First-principles data

| Compound | Symmetry | Method | Frequency of the strongest IR mode [cm⁻¹] | Infrared intensity I_IR of the strongest IR-active phonon [km/mol] | Total IR intensity [km/mol] | Highest polar LO phonon frequency [cm⁻¹] |
|---|---|---|---|---|---|---|
| BaTe₃O₈ | C2/c | r2SCAN | 278 | 1237 | 9679 | 779 |
| MgCdTe₂ | R3m | r2SCAN+rVV10 and r2SCAN | 244 | 343 | 764 | 279 |
| LaZrF7 | P21 | r2SCAN | 478 | 850 | 3777 | 621 |
| Tl₂Au₂P₂Se₆ | C2/m | r2SCAN+rVV10 and r2SCAN | 455 | 630 | 1472 | 468 |
| NiGa2Cl8 | C2/c | r2SCAN+U+rVV10 and HSE06 | 360 | 233 | 1347 | 436 |
| orthorhombic perovskite ZnGeO₃ | - | r2SCAN | 417 | 542 | 3841 | 780 |
| SrHfV₂O₈ | C2/m | r2SCAN | 703 | 3914 | 12760 | 995 |
| double perovskite Ba2ScNbO6 | Fm-3m | r2SCAN | 212 | 8914 | 14738 | 698 |
| CuAl₅Te₈ | C2 | r2SCAN+rVV10 and r2SCAN | 258 | 844 | 3786 | 362 |
| Sr₃Ca₃As₄P₂ | P6̄2m | r2SCAN+rVV10 and r2SCAN | 228 | 1056 | 2876 | 266 |
| LiAlCl₄ | P2₁/c | r2SCAN | 518 | 245 | 1487 | 554 |
| PuH₂CP₂O₆ | C2/m | r2SCAN and HSE06 | 1067 | 2479 | 8877 | 3083 |
| Sb₄O₅Cl₂ | P2₁/c | r2SCAN+rVV10 and r2SCAN | 471 | 1956 | 10095 | 880 |
| PbNiF6 | R-3 | r2SCAN+U and HSE06 | 497 | 646 | 1706 | 570 |
| W3MoSe4S4 | P3m1 | r2SCAN+rVV10 and r2SCAN | 293 | 94.5 | 151 | 431 |
| BaLaCuTeS₂ | Cmcm | r2SCAN+rVV10 and r2SCAN | 193 | 726 | 1821 | 279 |